crystal; space group; method; hyperbolic window width [eV]; absorptive part ε2 of the interband dielectric function averaged from 800 to 2500 nm
Au2Ga2Sn; P63/mmc; DFT-r2SCAN; 0.00; 44